Calculated properties

InGa5 (P4/mmm) by r²SCAN → reflectance at 450 nm 93 %, reflectance at 550 nm 93 %, reflectance at 633 nm 93 %, reflectance at 650 nm 93 %
LiSbTeO6 (P-31c) by r²SCAN → calculated bandgap energy 3.19 eV
barium strontium cadmium antimonide BaSrCdSb2 (Cmc21) by r2SCAN+rVV10 → E(VB) − E(VB−1) 0.00 eV
BaLaInSe4 (P21/m) by r2SCAN+rVV10 → m*h,b 0.24 m₀, mh* normal to the bc plane 3.0 m₀, m*h,∥c 3.4 m₀
LiCuF3 (Cc) by r²SCAN → electron density-of-states effective mass 18 m₀, effective density of states in the conduction band at 300 K 1.9e+21 cm⁻³, energy offset of the next same-spin conduction band 0.00 eV, mh* 14 m₀, effective hole mass for density of states calculations 16 m₀, Nv at 300 K 1.5e+21 cm⁻³
half-Heusler ZrCoAs, +2.4% isotropic strain within the (001) plane by r²SCAN → lowest zone-centre optic mode frequency (negative when imaginary) 193.5 1/cm, mean κ_lat (T = 300 K) 17.69 W/(m K), κ_lat ⊥ c at 300 K 16.66 W/(m K), κL,c(300 K) 19.73 W/(m K), average κL at 300 K (isotopically pure) 18.29 W/(m K)
EuAgSF (P4/nmm) by PBEsol → lowest zone-centre optic mode frequency (negative when imaginary) 44.22 1/cm
P4/nmm BiOF(001) covered by F-43m GaSb(100) by r2SCAN+rVV10 with HSE06 band edges → valence-band edge of the film above that of the substrate 4.15 eV